DFT results

* rhombohedral ScSbO3 (space group R3m, No. 160): r²SCAN+rVV10 unit cell volume (hexagonal axes) 218.4 Å³, number of formula units Z 3, volume per atom 14.56 Å³
* FeSbS (space group P21/c): r²SCAN unit cell volume 197.2 Å³, number of formula units Z 4
* Al8P7As (space group R3m): PET-OMAD-S (machine-learned potential) unit cell volume (hexagonal axes) 996.0 Å³, number of formula units Z 3
* monoclinic Cu2SnS3 (space group Cc, No. 9): PET-OMat-S (machine-learned potential) unit cell volume (24 atoms) 490.7 Å³
* Ruddlesden-Popper Ba2SnO4 (space group I4/mmm): vdW-DF-cx unit cell volume 233.9 Å³, number of atoms in the cell 14
* MgSiN2 (space group R-3m): AM05 unit cell volume (hexagonal axes, 12 atoms) 102.7 Å³
* rhombohedral Hf3TiSn4O12 (space group R-3, No. 148): r²SCAN unit cell volume (hexagonal axes) 2101 Å³, number of formula units Z 6
* CsZn4As3 (space group P4/mmm): r²SCAN+rVV10 unit cell volume 181.9 Å³, number of atoms in the cell 8
* orthorhombic MgLa3N (space group Pmmm, No. 47): r²SCAN unit cell volume (5 atoms) 140.8 Å³
* tetragonal CaPdSn (space group P4/nmm, No. 129): HSE06 unit cell volume (Z = 2) 148.2 Å³
* AlSnN (space group R-3m): r²SCAN+rVV10 unit cell volume (hexagonal axes) 317.0 Å³, number of atoms in the cell 18
* monoclinic Pt2SSe3 (space group Pm, No. 6): rev-vdW-DF2 unit cell volume 119.8 Å³, number of formula units Z 1
* tetragonal ZrTi7Co8 (space group I4/mmm, No. 139): PBE unit cell volume 436.5 Å³, number of formula units Z 2, volume per atom 13.64 Å³
* orthorhombic Ba2IrO3 (space group Immm, No. 71): r²SCAN unit cell volume 209.4 Å³, number of formula units Z 2, volume per atom 17.45 Å³
* tetragonal ordered Al0.5In0.5O (space group I4mm, No. 107): PBEsol unit cell volume 120.0 Å³, number of atoms in the cell 8, volume per atom 15.01 Å³
* rhombohedral KAgC2N2 (space group R-3m, No. 166): r²SCAN unit cell volume (hexagonal axes) 416.0 Å³, number of formula units Z 3
* KNaZn2F6 (space group Fm-3m): PBE unit cell volume 549.9 Å³, number of atoms in the cell 40, volume per atom 13.75 Å³
* orthorhombic CsLiAuBi (space group Ama2, No. 40): r²SCAN unit cell volume 582.8 Å³, number of atoms in the cell 16, volume per atom 36.42 Å³
* monoclinic RbNaMnBr4 (space group P21/m, No. 11): r²SCAN+U+rVV10 unit cell volume (Z = 2) 450.2 Å³
* orthorhombic K2Na(CO3)(HCO3)·2H2O (space group Pnma, No. 62): r²SCAN+rVV10 unit cell volume 810.0 Å³, number of formula units Z 4
* WC-type MoC: LDA unit cell volume 20.09 Å³, number of formula units Z 1
* tetragonal ScInGa2N4 (space group P4/mmm, No. 123): SCAN unit cell volume 86.97 Å³, number of formula units Z 1
* tetragonal TiNbRu6 (space group P4/mmm, No. 123): PET-OMAD-S (machine-learned potential) unit cell volume 112.1 Å³, number of formula units Z 1, volume per atom 14.01 Å³
* tetragonal V2Pt3 (space group I4/mmm, No. 139): r²SCAN unit cell volume (Z = 2) 142.7 Å³
* Cu3Au-type NbIr3: r²SCAN unit cell volume 59.51 Å³, number of formula units Z 1
* AgCr5O8 (space group Pmna): PBE+U unit cell volume (28 atoms) 318.4 Å³
* orthorhombic Sc3OsC4 (space group Immm, No. 71): r²SCAN unit cell volume (Z = 2) 184.5 Å³
* rhombohedral BaGa2As2O7 (space group R32, No. 155): r²SCAN+rVV10 unit cell volume (hexagonal axes, 36 atoms) 613.4 Å³
* orthorhombic Al2Cu (space group Pmmm, No. 47): PBEsol unit cell volume (6 atoms) 85.93 Å³
* tetragonal SrLaGaO4 (space group I4mm, No. 107): PBEsol unit cell volume 183.8 Å³, number of atoms in the cell 14
* wurtz-kesterite Ag2ZnSiS4: HSE06 unit cell volume (16 atoms) 337.7 Å³
* monoclinic Zr3AsS5 (space group C2/m, No. 12): r²SCAN+rVV10 unit cell volume 827.3 Å³, number of formula units Z 4, volume per atom 22.98 Å³